When diyttrium trisulfide (space group Fddd, No. 70) (+2% (001) biaxial strain) is calculated with hybrid DFT (HSE06), the calculated minimum direct energy gap is 2.841 eV. As measured, unstrained Y2S3 (monoclinic, P21/m) has a band gap of 2.58 eV. We ran DFT-PBEsol on Ag2GeS2Te (space group Cmc21) (+4.5% shear strain between [010] and [001]) (remark: without LO-TO splitting) and found that its highest optical phonon frequency at Γ is 384 1/cm. We ran r2SCAN+rVV10 on In2SiTe (space group I-42d) and found that its electron effective mass m* is 0.07 m_e. When NaY2US6 (space group R3) is calculated with r2SCAN+rVV10, the minimum U–S interatomic distance is 2.62 Å, the minimum Y–S interatomic distance is 2.70 Å and the minimum Na–S interatomic distance is 2.77 Å. We ran DFT (r2SCAN) on Sr2MnTe2F2 (space group P-4m2, No. 115) and found that its electron density-of-states effective mass is 2.5 m_e, its N_C (300 K) is 1e+20 cm^-3, its CB1–CB2 separation within the CBM spin channel is 0.00 eV, its hole effective mass is 0.95 m_e, its m_h* (DOS) is 1.9 m_e and its effective DOS N_v (T = 300 K) is 6.6e+19 cm^-3. We ran DFT (r2SCAN) on Cu3FeSe4 (space group Pmn21, No. 31) and found that its bulk modulus B is 71 GPa. When BT2 (space group C2, No. 5) is calculated with DFT (r2SCAN), the minimum Ti–O interatomic distance is 1.72 Å and the minimum Ba–O interatomic distance is 2.68 Å. When CsPdO6Br (space group P312, No. 149) is calculated with hybrid DFT (HSE06), the calculated minimum direct energy gap is 3.313 eV. We ran DFT (r2SCAN) on Ti2Pd3Pt3 (space group P63/mmc, No. 194) and found that its bare plasma frequency ω_pl is 2.52 eV, its √⟨v_F²⟩ is 3.88 ×10⁵ m/s, its figure of merit ρ_0λ is 33.1 ×10⁻¹⁶ Ω m², its lowest free-carrier plasma energy is 2.23 eV, its plasma frequency along the direction where it is highest is 3.02 eV and its figure of merit ρλ along the optimal transport axis is 21.7 ×10⁻¹⁶ Ω m². We ran hybrid DFT (HSE06) on Au5Ag4Zn4(110) (space group I4/m, No. 87) (14.2 Å slab) (remark: doubtful: it includes the strain energy of another functional's geometry) and found that its surface energy per unit area is 0.95 J m-2. We ran r2SCAN+U on ilmenite-type manganese metastannate and found that its F_vib including zero-point energy at 50 K is 63 meV atom⁻¹, its F_vib including zero-point energy at 100 K is 62 meV atom⁻¹, its F_vib including zero-point energy at 200 K is 53 meV atom⁻¹, its F_vib including zero-point energy at 298 K is 36 meV atom⁻¹, its F_vib including zero-point energy at 600 K is -52 meV atom⁻¹ and its F_vib including zero-point energy at 1000 K is -224 meV atom⁻¹. When Pr3Si2S8I (space group C2/c, No. 15) (evaluated at temperature T = 300 K) is calculated with DFT (r2SCAN), the phononic part of the thermal conductivity for heat flow along the crystallographic a axis is 0.96 W m⁻¹ K⁻¹, the κ_lat (b axis) is 1.1 W m⁻¹ K⁻¹ and the c-axis phonon thermal conductivity k_ph is 1.1 W m⁻¹ K⁻¹. We ran DFT (r2SCAN) on Sr2Ca3Zn4 (space group P21/c) and found that its modulus of rigidity is 9.4 GPa, its Young's modulus of elasticity is 25.2 GPa, its Poisson's ratio σ is 0.35, its ρ is 3.40 g cm⁻³, its hydrostatic bulk modulus is 26.6 GPa and its universal anisotropy factor A_U is 1.3. When TiCrSi4C6 (space group Pmm2, No. 25) is calculated with MACE-MPA-0 (machine-learned potential), the lowest Γ-point phonon frequency excluding acoustic modes (imaginary reported as negative) is 111.9 1/cm. We ran DFT (r2SCAN) on Mg5Bi (space group Pmmn, No. 59) and found that its ρλ along the worst axis is 17.3 ×10⁻¹⁶ Ω m². When In2BiS4 (space group Imma, No. 74) is calculated with DFT (r2SCAN), the atomic volume is 26.0 Å³ per atom. When LaAg2SbSe4 (space group Imma, No. 74) is calculated with r2SCAN+rVV10, the energy above the convex hull is 75 meV atom⁻¹, the E_coh per atom is 3.83 eV/atom, the ρ is 6.62 g cm⁻³ and the ΔE_f with SOC is -0.802 eV/atom. We ran DFT (r2SCAN) on CoPtSi4 (space group P4/mmm, No. 123) (remark: metallic, and in good metals electrons carry most of the heat) and found that its electron thermal conductivity k_e at 300 K (WF law) is 51 W m⁻¹ K⁻¹, its Pugh's ratio B/G is 3.00, its longitudinal wave speed c_L is 6.00 km s⁻¹, its shear sound velocity is 2.88 km s⁻¹, its average speed of sound is 3.24 km s⁻¹, its Debye temperature (Θ_D) is 399 K and its κ_L,min is 1.1 W m⁻¹ K⁻¹. When TlSrPS4 (space group Pnma, No. 62) is calculated with DFT (r2SCAN), the ρ is 4.09 g cm⁻³, the E_hull (compound itself excluded from the hull) is -15 meV atom⁻¹ and the E_coh per atom is 3.81 eV/atom. We ran DFT (r2SCAN) on the (010) surface of CsAsH (space group C2/m) (5.6 Å film) and found that its calculated E_gap is 1.01 eV. When interstitial Ag in TlAgTe (space group Pnma) (in the growth that favours it most) is calculated with r2SCAN+rVV10 with HSE06 band edges, the formation energy at the VBM for charge state +1 is 0.18 eV and the formation energy at the VBM for charge state 0 is 1.27 eV. We ran DFT (r2SCAN) on AgGeF6 (space group P-1) and found that its number of electrons in occupied 4d states per Ag atom is 9.3, its silver 4d band centre (filled states only, valence band top at zero) is -1.95 eV, its number of electrons in occupied 4s states per Ge atom is 0.5, its germanium 4s band centre (filled states only, valence band top at zero) is -7.83 eV, its number of electrons in occupied 4p states per Ge atom is 0.7 and its germanium 4p band centre (filled states only, valence band top at zero) is -4.91 eV. When NaGaNpO5 (space group C2/c, No. 15) is calculated with r2SCAN+U, the energy above the convex hull is 73 meV atom⁻¹ and the ρ is 5.95 g cm⁻³. We ran DFT-PBEsol on 6H-carborundum (space group P63mc, No. 186) (+2% (11-20) biaxial strain) and found that its low-frequency dielectric constant is 10.8. Measurements on unstrained SiC (6H, P63mc) find a static permittivity of 9.7 (298 K).